DFT results

We ran r²SCAN + SOC on Ru2TiGe (Fm-3m) and found that its valence-band spin-orbit splitting Δ_SO is 0.044 eV, its spin-splitting energy ΔE (VB) is 0.00 meV, its VB spin-splitting coefficient α is 0.00 eV Å, its SOC-induced conduction-band spin splitting is 0.00 meV and its conduction band spin splitting parameter α_c is 0.00 eV Å.
When ordered In0.875Al0.125P (F-43m) is calculated with r²SCAN + SOC, the valence-band spin-orbit splitting Δ_SO is 0.095 eV, the spin-splitting energy ΔE (VB) is 0.00 meV and the SOC-induced conduction-band spin splitting is 0.00 meV.
When ScAcNa2Te4 (P2/m) is calculated with r²SCAN + SOC, the valence-band spin-orbit splitting Δ_SO is 0.87 eV, the spin-splitting energy ΔE (VB) is 0.00 meV, the VB spin-splitting coefficient α is 0.00 eV Å, the SOC-induced conduction-band spin splitting is 0.00 meV and the conduction band spin splitting parameter α_c is 0.00 eV Å.
We ran r²SCAN + SOC on LaLiRb2Cl6 (Fm-3m) and found that its valence-band spin-orbit splitting Δ_SO is 0.064 eV, its spin-splitting energy ΔE (VB) is 0.00 meV, its VB spin-splitting coefficient α is 0.00 eV Å, its SOC-induced conduction-band spin splitting is 0.00 meV and its conduction band spin splitting parameter α_c is 0.00 eV Å.